DFT results

- yttrium oxybromide (R-3m): r²SCAN+rVV10 average volume per atom 20.8 Å³ per atom